Computed values

With HSE06 + SOC, we obtain for valence-band holes in hexagonal Ba3SbBO3 [P63/mmc] a thermopower at 900 K for a doping level of 1e+18 cm⁻³ of 725 μV/K, a thermopower at 900 K for a doping level of 1e+19 cm⁻³ of 526 μV/K, a thermopower at 900 K for a doping level of 1e+20 cm⁻³ of 328 μV/K and a thermopower at 900 K for a doping level of 1e+21 cm⁻³ of 130 μV/K.
Calculations on valence-band holes in hexagonal Sr3SbBO3 [P63/mmc] with HSE06 + SOC yield a thermopower at 900 K for a doping level of 1e+18 cm⁻³ of 787 μV/K, a thermopower at 900 K for a doping level of 1e+19 cm⁻³ of 589 μV/K, a thermopower at 900 K for a doping level of 1e+20 cm⁻³ of 393 μV/K and a thermopower at 900 K for a doping level of 1e+21 cm⁻³ of 210 μV/K.
With r²SCAN + SOC, we obtain for electron transport in hexagonal C3S [P63mc] a thermopower at 900 K for a doping level of 1e+18 cm⁻³ of -548 μV/K, a thermopower at 900 K for a doping level of 1e+19 cm⁻³ of -352 μV/K and a thermopower at 900 K for a doping level of 1e+20 cm⁻³ of -168 μV/K.
With r²SCAN + SOC, we obtain for valence-band holes in monoclinic C4H5AgN2 [P21/c] a thermopower at 900 K for a doping level of 1e+18 cm⁻³ of 771 μV/K, a thermopower at 900 K for a doping level of 1e+19 cm⁻³ of 572 μV/K, a thermopower at 900 K for a doping level of 1e+20 cm⁻³ of 374 μV/K and a thermopower at 900 K for a doping level of 1e+21 cm⁻³ of 175 μV/K.
Calculations on valence-band holes in rhombohedral Ag3TiF7 [R3m] with r²SCAN + SOC (remark: The holes are so heavy that they may hop rather than move in bands, which the calculation assumes) yield a thermopower at 900 K for a doping level of 1e+18 cm⁻³ of 917 μV/K, a thermopower at 900 K for a doping level of 1e+19 cm⁻³ of 720 μV/K, a thermopower at 900 K for a doping level of 1e+20 cm⁻³ of 522 μV/K and a thermopower at 900 K for a doping level of 1e+21 cm⁻³ of 322 μV/K.
Calculations on holes in Ti3AlC2 [P63/mmc] with HSE06 + SOC yield a thermopower at 900 K for a doping level of 1e+18 cm⁻³ of 12 μV/K, a thermopower at 900 K for a doping level of 1e+19 cm⁻³ of 12 μV/K, a thermopower at 900 K for a doping level of 1e+20 cm⁻³ of 12 μV/K and a thermopower at 900 K for a doping level of 1e+21 cm⁻³ of 15 μV/K.
With r²SCAN + SOC, we obtain for electrons in CaRhIn4 [Pmma] (remark: The undoped crystal's own electrons and holes change the coefficient by 10 μV/K or more up to 10²¹ per cm³ at 300 K, up to 10²¹ at 600 K and up to 10²¹ at 900 K, and the second set's often at heavier doping and lower temperature too. Those values, of which some even have their sign reversed, hang on the overlap, and on giving electrons and holes the same relaxation time. HSE06 gives these bands no gap) a thermopower at 900 K for a doping level of 1e+18 cm⁻³ of 3 μV/K, a thermopower at 900 K for a doping level of 1e+19 cm⁻³ of 3 μV/K, a thermopower at 900 K for a doping level of 1e+20 cm⁻³ of 3 μV/K and a thermopower at 900 K for a doping level of 1e+21 cm⁻³ of 5 μV/K.
Calculations on electrons in Cu2MgSnSe4 [I-42m] with r²SCAN + SOC (remark: The undoped crystal's own electrons and holes change the coefficient by 10 μV/K or more up to 10¹⁸ per cm³ at 600 K and up to 10¹⁹ at 900 K, and the second set's often at heavier doping and lower temperature too. Those values hang on the gap, and on giving electrons and holes the same relaxation time. r2SCAN usually makes a gap too narrow. HSE06 gives these bands a gap of 0.91 eV) yield a thermopower at 900 K for a doping level of 1e+18 cm⁻³ of -89 μV/K, a thermopower at 900 K for a doping level of 1e+19 cm⁻³ of -125 μV/K and a thermopower at 900 K for a doping level of 1e+20 cm⁻³ of -121 μV/K.
With HSE06 + SOC, we obtain for electron transport in w-boron nitride [P63mc] a thermopower at 900 K for a doping level of 1e+18 cm⁻³ of -579 μV/K, a thermopower at 900 K for a doping level of 1e+19 cm⁻³ of -382 μV/K and a thermopower at 900 K for a doping level of 1e+20 cm⁻³ of -193 μV/K.
With r²SCAN + SOC, we obtain for holes in BaSn3O4 [P-62c] a thermopower at 900 K for a doping level of 1e+18 cm⁻³ of 698 μV/K, a thermopower at 900 K for a doping level of 1e+19 cm⁻³ of 500 μV/K, a thermopower at 900 K for a doping level of 1e+20 cm⁻³ of 303 μV/K and a thermopower at 900 K for a doping level of 1e+21 cm⁻³ of 120 μV/K.
Calculations on electron transport in trigonal Ca2In2S5 [P-3m1] with r²SCAN + SOC yield a thermopower at 900 K for a doping level of 1e+18 cm⁻³ of -465 μV/K, a thermopower at 900 K for a doping level of 1e+19 cm⁻³ of -272 μV/K and a thermopower at 900 K for a doping level of 1e+20 cm⁻³ of -102 μV/K.
With HSE06 + SOC, we obtain for valence-band holes in tetragonal BaSrAg2Se2F2 [P4mm] a thermopower at 900 K for a doping level of 1e+18 cm⁻³ of 684 μV/K, a thermopower at 900 K for a doping level of 1e+19 cm⁻³ of 486 μV/K, a thermopower at 900 K for a doping level of 1e+20 cm⁻³ of 293 μV/K and a thermopower at 900 K for a doping level of 1e+21 cm⁻³ of 127 μV/K.
With r²SCAN + SOC, we obtain for holes in SiAs4Te7 [P-3m1] (remark: The undoped crystal's own electrons and holes change the coefficient by 10 μV/K or more up to 10¹⁹ per cm³ at 300 K, up to 10²⁰ at 600 K and up to 10²⁰ at 900 K, and the second set's often at heavier doping and lower temperature too. Those values, of which some even have their sign reversed, hang on the gap, and on giving electrons and holes the same relaxation time. r2SCAN usually makes a gap too narrow. HSE06 gives these bands a gap of 0.17 eV) a thermopower at 900 K for a doping level of 1e+21 cm⁻³ of 52 μV/K.
Calculations on electron transport in tetragonal Hf2Pt2InSb [I-42d] with HSE06 + SOC yield a thermopower at 900 K for a doping level of 1e+18 cm⁻³ of -644 μV/K, a thermopower at 900 K for a doping level of 1e+19 cm⁻³ of -504 μV/K, a thermopower at 900 K for a doping level of 1e+20 cm⁻³ of -308 μV/K and a thermopower at 900 K for a doping level of 1e+21 cm⁻³ of -127 μV/K.
Calculations on electron transport in cubic Tl2TeCl6 [Fm-3m] with r²SCAN + SOC yield a thermopower at 900 K for a doping level of 1e+18 cm⁻³ of -703 μV/K, a thermopower at 900 K for a doping level of 1e+19 cm⁻³ of -504 μV/K, a thermopower at 900 K for a doping level of 1e+20 cm⁻³ of -308 μV/K and a thermopower at 900 K for a doping level of 1e+21 cm⁻³ of -118 μV/K.
With r²SCAN + SOC, we obtain for electrons in Ag2AlBS4 [I-4] a thermopower at 900 K for a doping level of 1e+18 cm⁻³ of -526 μV/K, a thermopower at 900 K for a doping level of 1e+19 cm⁻³ of -334 μV/K, a thermopower at 900 K for a doping level of 1e+20 cm⁻³ of -180 μV/K and a thermopower at 900 K for a doping level of 1e+21 cm⁻³ of -106 μV/K.
Calculations on electrons in Hf2Se3S3 [Pm] with HSE06 + SOC yield a thermopower at 900 K for a doping level of 1e+18 cm⁻³ of -707 μV/K, a thermopower at 900 K for a doping level of 1e+19 cm⁻³ of -519 μV/K, a thermopower at 900 K for a doping level of 1e+20 cm⁻³ of -321 μV/K and a thermopower at 900 K for a doping level of 1e+21 cm⁻³ of -128 μV/K.
With HSE06 + SOC, we obtain for electron transport in orthorhombic BaAl4S7 [Pmn21] a thermopower at 900 K for a doping level of 1e+18 cm⁻³ of -630 μV/K, a thermopower at 900 K for a doping level of 1e+19 cm⁻³ of -433 μV/K, a thermopower at 900 K for a doping level of 1e+20 cm⁻³ of -249 μV/K and a thermopower at 900 K for a doping level of 1e+21 cm⁻³ of -106 μV/K.
With r²SCAN + SOC, we obtain for valence-band holes in fluoborite (Mg3(BO3)F3) (remark: The holes are so heavy that they may hop rather than move in bands, which the calculation assumes) a thermopower at 900 K for a doping level of 1e+18 cm⁻³ of 959 μV/K, a thermopower at 900 K for a doping level of 1e+19 cm⁻³ of 761 μV/K, a thermopower at 900 K for a doping level of 1e+20 cm⁻³ of 562 μV/K and a thermopower at 900 K for a doping level of 1e+21 cm⁻³ of 364 μV/K.
With HSE06 + SOC, we obtain for electrons in AgCd2GaS4 [Pmn21] a thermopower at 900 K for a doping level of 1e+18 cm⁻³ of -423 μV/K, a thermopower at 900 K for a doping level of 1e+19 cm⁻³ of -232 μV/K and a thermopower at 900 K for a doping level of 1e+20 cm⁻³ of -84 μV/K.
With HSE06 + SOC, we obtain for valence-band holes in orthorhombic BaCaMgBi2 [Cmc21] a thermopower at 900 K for a doping level of 1e+19 cm⁻³ of 75 μV/K and a thermopower at 900 K for a doping level of 1e+20 cm⁻³ of 126 μV/K.
With r²SCAN + SOC, we obtain for holes in HfZrO4 [P21/c] a thermopower at 900 K for a doping level of 1e+18 cm⁻³ of 727 μV/K, a thermopower at 900 K for a doping level of 1e+19 cm⁻³ of 529 μV/K, a thermopower at 900 K for a doping level of 1e+20 cm⁻³ of 332 μV/K and a thermopower at 900 K for a doping level of 1e+21 cm⁻³ of 154 μV/K.
With r²SCAN + SOC, we obtain for electrons in MgSnTe2 [R-3m] (remark: The undoped crystal's own electrons and holes change the coefficient by 10 μV/K or more up to 10²⁰ per cm³ at 300 K, up to 10²⁰ at 600 K and up to 10²⁰ at 900 K, and the second set's often at heavier doping and lower temperature too. Those values hang on the overlap, and on giving electrons and holes the same relaxation time. r2SCAN can close a real gap. HSE06 gives these bands no gap) a thermopower at 900 K for a doping level of 1e+18 cm⁻³ of -105 μV/K, a thermopower at 900 K for a doping level of 1e+19 cm⁻³ of -114 μV/K, a thermopower at 900 K for a doping level of 1e+20 cm⁻³ of -158 μV/K and a thermopower at 900 K for a doping level of 1e+21 cm⁻³ of -92 μV/K.
Calculations on electrons in Sr3MoO6 [C2/m] with r²SCAN + SOC yield a thermopower at 900 K for a doping level of 1e+18 cm⁻³ of -747 μV/K, a thermopower at 900 K for a doping level of 1e+19 cm⁻³ of -549 μV/K, a thermopower at 900 K for a doping level of 1e+20 cm⁻³ of -353 μV/K and a thermopower at 900 K for a doping level of 1e+21 cm⁻³ of -172 μV/K.
With HSE06 + SOC, we obtain for valence-band holes in tetragonal MgCd2ZnTe4 [I-4] a thermopower at 900 K for a doping level of 1e+18 cm⁻³ of 636 μV/K, a thermopower at 900 K for a doping level of 1e+19 cm⁻³ of 438 μV/K, a thermopower at 900 K for a doping level of 1e+20 cm⁻³ of 247 μV/K and a thermopower at 900 K for a doping level of 1e+21 cm⁻³ of 98 μV/K.
Calculations on electron transport in tetragonal Mg2Zn3SeS4 [I-4m2] with HSE06 + SOC yield a thermopower at 900 K for a doping level of 1e+18 cm⁻³ of -443 μV/K, a thermopower at 900 K for a doping level of 1e+19 cm⁻³ of -250 μV/K and a thermopower at 900 K for a doping level of 1e+20 cm⁻³ of -93 μV/K.
With HSE06 + SOC, we obtain for electron transport in monoclinic Sr2Mg2As3 [C2/m] a thermopower at 900 K for a doping level of 1e+18 cm⁻³ of -520 μV/K, a thermopower at 900 K for a doping level of 1e+19 cm⁻³ of -413 μV/K, a thermopower at 900 K for a doping level of 1e+20 cm⁻³ of -218 μV/K and a thermopower at 900 K for a doping level of 1e+21 cm⁻³ of -47 μV/K.
With HSE06 + SOC, we obtain for holes in Li8Pb3 [R-3m] a thermopower at 900 K for a doping level of 1e+18 cm⁻³ of 5 μV/K, a thermopower at 900 K for a doping level of 1e+19 cm⁻³ of 5 μV/K and a thermopower at 900 K for a doping level of 1e+20 cm⁻³ of 5 μV/K.
With HSE06 + SOC, we obtain for valence-band holes in monoclinic BaVO2(PO4) [P21/c] a thermopower at 900 K for a doping level of 1e+18 cm⁻³ of 804 μV/K, a thermopower at 900 K for a doping level of 1e+19 cm⁻³ of 606 μV/K, a thermopower at 900 K for a doping level of 1e+20 cm⁻³ of 408 μV/K and a thermopower at 900 K for a doping level of 1e+21 cm⁻³ of 215 μV/K.
Calculations on electron transport in orthorhombic TiRuGe [Ima2] with r²SCAN + SOC (remark: The undoped crystal's own electrons and holes change the coefficient by 10 μV/K or more up to 10²¹ per cm³ at 300 K, up to 10²¹ at 600 K and up to 10²¹ at 900 K, and the second set's often at heavier doping and lower temperature too. Those values, of which some even have their sign reversed, hang on the overlap, and on giving electrons and holes the same relaxation time. HSE06 gives these bands no gap) yield a thermopower at 900 K for a doping level of 1e+18 cm⁻³ of -9 μV/K, a thermopower at 900 K for a doping level of 1e+19 cm⁻³ of -9 μV/K, a thermopower at 900 K for a doping level of 1e+20 cm⁻³ of -9 μV/K and a thermopower at 900 K for a doping level of 1e+21 cm⁻³ of -10 μV/K.
Calculations on holes in CuMg14AlO16 [Pmmm] with HSE06 + SOC yield a thermopower at 900 K for a doping level of 1e+18 cm⁻³ of 735 μV/K, a thermopower at 900 K for a doping level of 1e+19 cm⁻³ of 536 μV/K, a thermopower at 900 K for a doping level of 1e+20 cm⁻³ of 337 μV/K and a thermopower at 900 K for a doping level of 1e+21 cm⁻³ of 128 μV/K.
With HSE06 + SOC, we obtain for electron transport in monoclinic sodium dodecahydrododecaborate [P21/c] a thermopower at 900 K for a doping level of 1e+18 cm⁻³ of -562 μV/K, a thermopower at 900 K for a doping level of 1e+19 cm⁻³ of -365 μV/K and a thermopower at 900 K for a doping level of 1e+20 cm⁻³ of -179 μV/K.